- TlCuO (P21/m): strained cells' stresses (r2SCAN+U) longitudinal elastic constant supplied to AMSET 33 GPa
- Cu2CdSnS4 (Pmm2, orthorhombic): DFT-PBEsol V/N 20.9 Å3/atom
- Ni2PtB (Cmcm): DFT-r2SCAN (remark: metallic, and in good metals electrons carry most of the heat) carrier thermal conductivity at room temperature according to the Wiedemann–Franz law 57 W/m-K, bulk/shear modulus ratio 3.66, longitudinal wave velocity 5.10 km s⁻¹, transverse acoustic velocity 2.28 km s⁻¹, vm 2.58 km s⁻¹, Debye temp. 351 K, κ_min 1.1 W/m-K
- Bi2OsO6 (P-1, triclinic): DFT-HSE06 calculated VBM–CBM gap 0.00 eV